Calculated properties

tetragonal ZrO2(100) covered by monoclinic Sr2B2O5(101) / r²SCAN+rVV10 / work of separation 1.59 J/m² / shortest distance across 2.21 Å / interface dipole -3.64 eV
BaBe2AsP in I4mm / HSE06 / calculated least direct gap 0.82 eV / calculated band gap with spin-orbit coupling 0.63 eV
rhombohedral SrPd2Bi in #166 / r²SCAN+rVV10 / states at the Fermi level per eV per atom of its element (Sr 4d) 0.30 / states at the Fermi level per eV per atom of its element (Pd 4d) 0.41 / states at the Fermi level per eV per atom of its element (Bi 6s) 0.064 / states at the Fermi level per eV per atom of its element (Bi 6p) 0.73
CdZnO2 in P-4m2 / r2SCAN / energy above hull 74 meV/atom / cohesive energy 3.43 eV/atom / density 6.28 g/cm³
CdBe2Se3 in Fdd2, Cd vacancy / r²SCAN with HSE06 band edges (remark: further charges may be stable) / zero phonon line (electron capture at charge -1) 2.12 eV / relaxation energy (electron capture at charge -1) 0.38 eV / mean phonon energy (electron capture at charge -1) 50 meV / lower bound on the Huang Rhys factor (electron capture at charge -1) 7.6 / classical barrier to nonradiative capture (electron capture at charge -1) 1.97 eV / emission peak if radiative (electron capture at charge -1) 1.74 eV
monoclinic Y5Mo2O12 in #12, ε_[100] = -1.5%, uniaxial / PBEsol / density of states within about 0.4 eV of the Fermi level 0.171 states/eV per atom / spin polarisation near the Fermi level 25.28 % / largest spin moment on one atom 0.309 μB / energy relative to the unstrained cell 2.214 meV/atom / uniaxial stress, positive in tension -3.409 GPa
orthorhombic Al2InGaAsSb3 in #38 / LDA / lowest optical phonon at the zone centre (negative if imaginary) 31.57 cm⁻¹
dolomite-type MgSn(BO3)2, tin-on-magnesium antisite defect / r²SCAN with HSE06 band edges (remark: further charges may be stable) / zero phonon line (hole capture at charge 0) 3.96 eV / relaxation energy (hole capture at charge 0) 1.23 eV / mean phonon energy (hole capture at charge 0) 73 meV / lower bound on the Huang Rhys factor (hole capture at charge 0) 16.8 / classical barrier to nonradiative capture (hole capture at charge 0) 1.51 eV / emission peak if radiative (hole capture at charge 0) 2.73 eV
orthorhombic MgTe2F10 in #72 / r²SCAN+rVV10 shifted to the HSE06 gap / onset of direct absorption at 1 per μm 7.01 eV / calculated onset above band gap 0.31 eV / onset of direct absorption at 10 per μm 7.09 eV / direct absorption at 589 nm 0.00 per μm / efficiency of an ideal solar cell 0.5 μm thick by direct absorption 0.0 %
trigonal BaGaSb in #156, temperature: 600 K / r²SCAN+rVV10 / lattice thermal conductivity within one 100 nm grain (a) 2.6 W/(m K) / lattice thermal conductivity within one 100 nm grain (b) 2.6 W/(m K) / lattice thermal conductivity within one 100 nm grain (c) 2.1 W/(m K)
monoclinic Ba4Sn5Ge2 in #10 / r2SCAN / states at Fermi level with spin-orbit coupling 0.51 per eV per atom
Cd2SeS in P-4m2, F on S's site, in the growth that favours it most / r²SCAN+rVV10 with HSE06 band edges (remark: further charges may be stable) / formation energy with Fermi level in mid gap 0.55 eV